Simulation summary

Formula; Symmetry; Functional; Remark; Result
VTiAs2; P-3m1, no. 164; r2SCAN meta-GGA; -; net moment m per formula unit 0.00 Bohr magnetons
GaNdSrO4; Pna21, no. 33; r2SCAN meta-GGA; 4f moments left out; net magnetic moment 0.00 μB/formula unit
Co21Ge2B6; Fm-3m, no. 225; r2SCAN meta-GGA; -; net magnetisation 24.79 μB per formula unit
IrBaNaH6; F-43m, no. 216; r2SCAN meta-GGA; -; net moment m per formula unit 0.00 Bohr magnetons
RbCoCl3 (rubidium cobalt trichloride); P63/mmc, no. 194; r²SCAN+rVV10; -; magnetic moment per formula unit 0.00 μB
VHfS2Te2; P-3m1, no. 164; optB88-vdW; another spin order may be lower; magnetic moment 1.29 μB/formula unit
V16Ta5Zr3; P3m1, no. 156; r2SCAN meta-GGA; the magnetic order is undecided; net magnetic moment 0.20 μB per formula unit
Mg2CaEuBa2; I4/mmm, no. 139; HISS; not the ground state; net magnetic moment 7.50 μB/formula unit
ScMn2CrN; P4/mmm, no. 123; rSCAN; another spin order may be lower; net magnetic moment 3.93 μB/formula unit
NbMnCl6; C2/c, no. 15; r²SCAN+U+rVV10; -; magnetic moment 4.0 μB per formula unit
VInO3; R-3; HSE06 hybrid DFT; another spin order may be lower; total magnetic moment 2.0 μB per formula unit
CuCoO(PO4); Imma; r²SCAN+U; -; magnetic moment 1.00 μB/formula unit